We ran PET-OMAD-S (machine-learned potential) on TaTiSi4 in #12 and found that its volume of the conventional unit cell (Z = 4) is 342.0 Å³.